First-principles data

tetragonal Ba9Mg4H in I4/m by r²SCAN => Ba 5d partial density of states at the Fermi level per eV per Ba atom 0.93, H 1s partial density of states at the Fermi level per eV per H atom 0.016
orthorhombic Y2ScCu4Si4 in Immm by r²SCAN => Y 4d partial density of states at the Fermi level per eV per Y atom 0.26, Sc 3d partial density of states at the Fermi level per eV per Sc atom 0.47, Cu 3d partial density of states at the Fermi level per eV per Cu atom 0.077, Si 3p partial density of states at the Fermi level per eV per Si atom 0.16